DFT results

With r²SCAN, we obtain for YIrF6 (R-3, no. 148) a rigidity modulus of 15.6 GPa, a Young modulus of 35.4 GPa, a Poisson coefficient of 0.13, a D_calc of 5.50 g/cm³, a bulk modulus of 12.1 GPa and a universal anisotropy factor AU of 6.0.